PET-OMAD-S (machine-learned potential) gives Ca3Hf2ZrBi6 [C2/m] a cell volume (Z = 2) of 691.6 Å³. PBEsol gives Cu2Sc [I4/mmm] a volume of the conventional unit cell (Z = 2) of 87.12 Å³. LAK gives CdCsBr2Cl [P4/mmm] a unit-cell volume of 166.2 Å³ and a number of atoms in the cell of 5. HSE06 gives Ba2P2S6 [P21/c] a unit cell volume of 534.4 Å³ and a number of formula units Z of 2. GFN1-xTB (tight binding) predicts that SnSi5C4Ge2 [P3m1] has a unit cell volume of 180.7 Å³, a number of formula units Z of 1 and a volume per atom of 15.06 Å³. SOGGA predicts that Rh3LuB2 [P6/mmm] has a unit cell volume of 75.51 Å³ and a number of atoms in the cell of 6. r2SCAN predicts that Al2GaAs3 [P3m1] has a conventional cell volume of 137.0 Å³, a number of atoms in the cell of 6 and a volume per atom of 22.83 Å³. r2SCAN predicts that SnSi7 [R-3m] has a cell volume V (hexagonal axes) of 1030 Å³ and a number of atoms in the cell of 48. PET-MAD-S 1.6+D3(BJ) (machine-learned potential) gives MoSTe [R3m] a cell volume (hexagonal axes) of 189.1 Å³ and a number of formula units Z of 3. r2SCAN gives MoHf3N4 [Pm-3m] a unit cell volume (8 atoms) of 90.64 Å³. SevenNet-l3i5 (machine-learned potential) predicts that TaN [P-62m] has a cell volume V of 69.44 Å³, a number of atoms in the cell of 6 and a volume per atom of 11.57 Å³. PBEsol gives MgSnZn2O4 [P2/m] a conventional cell volume (Z = 1) of 92.27 Å³ and a volume per atom of 11.53 Å³. r2SCAN gives AuPtYCa [Amm2] a unit cell volume (Z = 2) of 186.4 Å³. RPBE gives WC-type ZrTe a cell volume of 49.19 Å³ and a number of atoms in the cell of 2. r2SCAN gives Cs2W2O7 [Cmce] a unit cell volume (88 atoms) of 1818 Å³. PBEsol gives Na2BePbP2 [P3m1] a cell volume V of 129.3 Å³ and a number of atoms in the cell of 6.